DFT results

ilmenite-type LiNbO3 (space group R-3, rhombohedral), applied [1-100]–[0001] shear of +5.4% | HSE06+BSE | electron–hole binding energy of the lowest direct excitonic state: 0.976 eV | energy of the lowest optically active exciton: 4.615 eV | refractive index n at 589 nm with electron-hole interaction: 2.200; vs experimental value: unstrained LiNbO3 (trigonal, R3c): refractive index 2.286 (at 633 nm)
TiFePt3 (space group C2/c, monoclinic) | r²SCAN | mean Bader basin volume V_Bader of Ti: 8.9 Å³ | mean Bader basin volume V_Bader of Fe: 10.6 Å³ | mean Bader basin volume V_Bader of Pt: 18.1 Å³
BiSb3Te6 (space group Cm, monoclinic), conduction electrons | r2SCAN + SOC (remark: The undoped crystal's own electrons and holes change the coefficient by 10 μV/K or more up to 10¹⁸ per cm³ at 300 K, up to 10¹⁹ at 600 K and up to 10²⁰ at 900 K, and the second set's often at heavier doping and lower temperature too. Those values, of which some even have their sign reversed, hang on the gap, and on giving electrons and holes the same relaxation time. r2SCAN usually makes a gap too narrow. HSE06 gives these bands a gap of 0.12 eV) | maximum PF/τ at 300 K: 6.8 ×10¹⁰ W/(m K² s) | maximum PF/τ at 600 K: 18 ×10¹⁰ W/(m K² s) | maximum PF/τ at 900 K: 30 ×10¹⁰ W/(m K² s)
Sc2MnAl3 (space group R-3m, rhombohedral) | r²SCAN | principal component of the electric field gradient at the scandium site: 1.53 ×10²¹ V/m² | η of the EFG at Sc: 0.31 | magnitude of CQ(Sc): 8.15 MHz | highest nuclear quadrupole resonance frequency of scandium: 1.73 MHz | principal component of the electric field gradient at the manganese site: -0.84 ×10²¹ V/m² | η of the EFG at Mn: 0.35
MgGa2SnN4 (space group Pm, monoclinic), neutral magnesium-on-tin antisite (Mg_Sn), 32-site supercell | PBEsol (remark: doubtful: the moment doesn't fit the electron count, so bands are partly filled on this k-mesh) | net spin magnetisation per cell: 1.864 μ_B | largest local spin magnetic moment μ_spin: 0.515 μ_B
K2Pu2O7 (space group C2/c) | r²SCAN | root-mean-square displacement of K along one axis at 298 K: 0.140 angstrom | root-mean-square displacement of Pu along one axis at 298 K: 0.073 angstrom | root-mean-square displacement of O along one axis at 298 K: 0.118 angstrom
Si2ON2 (space group Cmc21), F on O's site | r2SCAN with HSE06 band edges (remark: further charges may be stable) | transition level (+1/-1) above Ev: 3.90 eV | transition level (+1/-1) below Ec: 2.71 eV
Mg3InGa8 (space group P3m1, trigonal) | r²SCAN | occupation n_4p per Ga atom: 2.3 | centroid of the occupied Ga 4p PDOS (EF = 0): -4.06 eV
YbHf2H7 (space group I4mm, tetragonal) | r²SCAN | imaginary dielectric function ε2 (interband only) at 3 eV: 8.3 | imaginary dielectric function ε2 (interband only) at 5 eV: 4.7
Ti4ZnIn3 (space group P4/mmm) | r²SCAN (remark: metallic, and in good metals electrons carry most of the heat) | K/G: 1.57 | longitudinal wave velocity: 5.27 km s⁻¹ | vt: 3.10 km s⁻¹ | Debye velocity: 3.43 km s⁻¹ | Debye temperature: 389 K | minimum phonon thermal conductivity: 0.92 W/(m K)
Ti3Mo (space group Fm-3m) | r2SCAN + SOC | spin contribution to the magnetization: 0.47 T
Ti4RuCu (space group P4/mmm, tetragonal) | r²SCAN | bulk resistivity × MFP, c direction: 31.14 10⁻¹⁶ Ω m²
Sc12Ni6Pd (space group Im-3, cubic) | r²SCAN | E_f: -0.37 eV/atom
CdGa4Bi4Se (space group R3m, rhombohedral), at 2 GPa | r²SCAN | change in cell volume: -4.081 %
Li3Zn2SbO6 (space group C2/m), Al on Zn's site, in the growth that favours it most | r2SCAN with HSE06 band edges (remark: further charges may be stable) | formation energy with the Fermi level at midgap: -0.04 eV
ScZn12 (space group I4/mmm) | r²SCAN | reflectance at a wavelength of 450 nm: 69 % | reflectance at a wavelength of 550 nm: 65 % | reflectance at a wavelength of 633 nm: 59 % | reflectance at a wavelength of 650 nm: 59 %
Ba2AuSi2 (space group C2/m) | r²SCAN | mean atomic volume: 28.9 Å³/atom
ZrTeSe2 (space group P21/m, monoclinic), carriers: both | HSE06 | minimum same-k energy spacing from the lowest conduction band to the next near the conduction band minimum in HSE06: 0.45 eV | min[E_CB2(k) − E_CB1(k)] for k near the CBM (HSE06, up to 5 eV): 0.45 eV | hole mass mh along the lowest-mass direction with the HSE06 hybrid functional: 0.18 m0 | largest eigenvalue of the HSE06 hole effective mass tensor: 2.51 m0 | HSE06 hole DOS mass: 0.96 m0 | assured HSE06 hole DOS effective mass: 0.96 m0
ordered Ga0.25Al1.75O3 (space group R-3, rhombohedral), 600 K | r²SCAN | force from third-order IFCs as % of that from second-order IFCs at classical thermal displacements: 15 | four-phonon scattering as a percentage of all scattering of heat-carrying phonons: 5
SrPdMnGe2 (space group F222) | PBEsol | electronic DOS in a window of about ±0.4 eV centered on the Fermi energy: 0.553 states/eV per atom | spin polarisation near the Fermi level: 9.84 % | largest local spin magnetic moment μ_spin: 3.156 μ_B
ordered ZrZnIn0.5Ga0.5 (space group P-6m2, hexagonal) | r²SCAN | volume-normalized absorption cross section of a small nanosphere in water (400–700 nm): 12 μm²/μm³ | volume-normalized absorption cross section of a small nanosphere in water (700–1350 nm): 4.8 μm²/μm³
CuGaGeTe4 (space group I-4, tetragonal), 300 K | r2SCAN+rVV10 | median heat-carrier MFP: 71 nm | v_median of heat-carrying phonons: 1.7 km s⁻¹ | median heat-carrier lifetime: 38 ps
Ti2CuGa (space group Fm-3m, cubic) | r²SCAN | mean atomic volume: 14.9 Å³/atom
NiPu2ZrS5 (space group Cmc21, orthorhombic) | r²SCAN | dNN(Ni–S): 2.20 angstrom | dNN(Zr–S): 2.50 angstrom | dNN(Pu–S): 2.77 angstrom